crystal & space group & theory & result \\
\hline
CaF2-type cobalt disilicide & - & HISS & volume of the conventional unit cell (Z = 4) 146.0 Å³; volume per atom 12.17 Å³ \\
NbW & Pm-3m & DFT (PBE) & volume of the conventional unit cell 33.98 Å³; number of atoms in the cell 2; volume per atom 16.99 Å³ \\